Compound; Symmetry; Functional; Unit cell volume (24 atoms) [Å³]; Volume per atom [Å³]
Bi3AsTe2; C2/c; r2SCAN+rVV10; 739.4; 30.81